Ba2Ga3Sn (space group P3m1), spin-orbit: if heavy
functional: Ziman's formula (on r²SCAN's electron-phonon coupling, with PBEsol's spin-orbit correction)
rise of the phonon-limited resistivity with temperature at 300 K in r2SCAN, with any correction for spin-orbit coupling: 0.345 % per K